Simulation summary

antifluorite Li₂O, ion: Li, by: vacancy, directions: 1
functional: r2SCAN (on a learned potential's structures, which DFT didn't relax again where its forces were small, with any size correction from that potential's own relaxations)
migration energy for vacancy-mediated Li diffusion along the most favorable pathway: 0.26 eV